1. orthorhombic Ta1 V5 W6 (Immm, No. 71): r2SCAN unit cell volume 356.2 Å³, number of formula units Z 2
2. tetragonal As2 Bi1 Pd7 (I4/mmm, No. 139): r2SCAN unit cell volume (Z = 2) 340.8 Å³
3. rhombohedral Cu3 Pt3 Ti2 (R32, No. 155): r2SCAN unit-cell volume (hexagonal axes, 24 atoms) 343.0 Å³, volume per atom 14.29 Å³
4. Zr4S4Se3Te (P3m1): r2SCAN+D3(BJ) unit-cell volume (12 atoms) 296.3 Å³
5. hexagonal Al1 Ge1 La1 (P6₃/mmc, No. 194): optPBE-vdW cell volume V (Z = 2) 143.9 Å³, volume per atom 23.98 Å³
6. tetragonal Ga1 Hg1 In1 Te4 (I4̄, No. 82): PBEsol unit cell volume (14 atoms) 455.4 Å³
7. triclinic Ag2 Hg1 S2 Se2 Sn1 (P1, No. 1): GAM volume of the unit cell 465.2 Å³, number of atoms in the cell 16, volume per atom 29.08 Å³
8. orthorhombic Hf1 Li1 Rb1 S3 (Cmcm, No. 63): r2SCAN volume of the unit cell 547.7 Å³, number of atoms in the cell 24